Ba11GaSb9 [Iba2] | r2SCAN+rVV10 | E_hull 7 meV per atom | cohesive energy Ec 3.76 eV per atom | density ρ 5.44 g cm⁻³ | ΔHf (incl. SOC) -1.255 eV per atom
NbWNi14 [P4/mmm] | r2SCAN | total spin magnetic moment with spin-orbit coupling 3.88 μB per formula unit
Sr2AgZn2 [C2/m] | r2SCAN | bulk modulus 31 GPa
Tl3AgTe2 [P21/c] | r2SCAN+rVV10 | calculated band-gap energy 0.75 eV